Simulation summary

Crystal & Symmetry & Case & Theory & Result \\
\hline
Si & - & - & MACE-MPA-0 (machine-learned potential) & energy relative to the lonsdaleite structure 2.88 meV/atom \\
InAuMg & Pnma & - & DFT (r2SCAN) & density 9.02 g/cm³; energy above competing phases 57 meV/atom; cohesive energy 2.92 eV/atom; states at Fermi level 0.30 per eV per atom \\
Mg3ZnO4 & Pm-3m & - & DFT (r2SCAN) & mean electron effective mass 0.31 electron masses \\
Sc2Cr4InGa & R-3m & - & r²SCAN+rVV10 & volume 17.1 Å³ per atom \\
ordered Sc0.5Ga0.5N & R-3m & - & DFT (PBEsol) & hole mass (harmonic mean over directions) 0.638 m_e; shear modulus (Hill average) 103.9 GPa; Young's modulus (Hill average) 269.2 GPa; elastic constant C11 426.8 GPa; elastic constant C12 138.2 GPa \\
ordered Hf1.5Zr0.5N & Amm2 & - & DFT (PBE) & volume 15.7 Å³ per atom \\
Na7C2O6F3 & P-6 & - & DFT (r2SCAN) & density 2.54 g/cm³; energy above competing phases 44 meV/atom; cohesive energy 4.55 eV/atom \\
IrO2 & - & ultrathin sheet, bilayer, parallel stacking, O over O & DFT (LDA) & density of states within about 0.2 eV of the Fermi level 0.756 states/eV per atom; binding energy of the two layers 0.286 J/m² \\